Q: What does DFT-PBEsol give for Sn₆Pb₂O (P3̄m1, #164)?
A: The volume of the unit cell is 223.1 Å³ and the number of formula units Z is 1.

Q: What does DFT-PBEsol give for Ti₂Ir₃Al (P4/mmm, #123)?
A: The unit cell volume (6 atoms) is 85.21 Å³.

Q: What does WC give for LaPd₅ (P6/mmm, #191)?
A: The unit-cell volume (Z = 1) is 108.6 Å³.

Task: estimate the PET-OMat-S (machine-learned potential) result for Cu2GeSSe2 (Cmc21).
Answer: cell volume 504.8 Å³ and number of formula units Z 4

Q: What does LAK give for CrSn₂ (I4/mmm, #139)?
A: The cell volume V (Z = 2) is 115.7 Å³.

Task: estimate the DFT-r2SCAN result for NbVMo14 (Cmmm).
Answer: cell volume V (32 atoms) 499.5 Å³ and volume per atom 15.61 Å³

Q: What does DFT-PBEsol give for IrCoAl2 (P4/mmm)?
A: The cell volume is 49.44 Å³, the number of formula units Z is 1 and the volume per atom is 12.36 Å³.

Q: What does DFT-r2SCAN give for NdBO3 (P-1)?
A: The unit cell volume (Z = 4) is 244.4 Å³.

Q: What does DFT-PBEsol give for HfGeSe4 (I41/a)?
A: The volume of the conventional unit cell is 534.1 Å³ and the number of formula units Z is 4.

Q: What does r2SCAN+rVV10 give for Ta₄PTe₄ (Pmmn, #59)?
A: The volume of the unit cell is 444.2 Å³ and the number of formula units Z is 2.

Q: What does SevenNet-0 (machine-learned potential) give for MgZn₂SbAs (C2/m, #12)?
A: The cell volume V is 441.5 Å³ and the number of atoms in the cell is 20.

Task: estimate the DFT-PBE result for Mn5Fe3As4 (P-42m).
Answer: cell volume 162.8 Å³, number of atoms in the cell 12 and volume per atom 13.57 Å³